Computed values

formula; space group; functional; remark; magnetic moment [μ_B/atom]
In4TeSe5; Pm; r2SCAN+rVV10; -; 0.00
Pd2PtS6; P21/c; r2SCAN+rVV10; -; 0.00
Ni2MnSi; Pmmn; r2SCAN; -; 1.07
Sm2SiI2; R-3m; rev-vdW-DF2; 4f moments left out; 0.00
CsTeO2F; Cm; r2SCANh; -; 0.00
ScV2B2O; Cmmm; PBE; -; 0.00
CsTaCl6; P63mc; r2SCAN; -; 0.00
SrIr2Si2; I4/mmm; PBE; -; 0.00
YMg2Si2; P4_2/mnm; r2SCAN; -; 0.00
ordered Ba0.75Sr0.25O; I4/mmm; r2SCAN; -; 0.00
CaMg2Cu2; I4/mmm; r2SCAN; -; 0.00
CuCoF6; P2/c; r2SCAN+U; -; 0.00
orthorhombic Y2TiO5; Pnma; HSE06; -; 0.00
Ca3Mn2O5; C2/m; r2SCAN+U; -; 0.00
InTaS2; P-6m2; r2SCAN; -; 0.00
Hf2TiNi9; R-3m; r2SCAN; -; 0.00
Ra2CaMoO6; Fm-3m; PBEsol; -; 0.00
uranyl selenate; P2_1/c; HSE06+D3; -; 0.00
antimony selenoiodide; P3m1; r2SCAN; -; 0.00
BaTm2O4; Fd-3m; PBE; 4f moments left out; 0.00
Ca2CoH6; Fm-3m; r2SCAN; -; 0.00
Cu2GaAlTe4; I-4; HSE06; -; 0.00
NiGa4SiS4; I-4; r2SCAN; -; 0.00
Tl8B2Se6BrCl; P1; r2SCAN; -; 0.00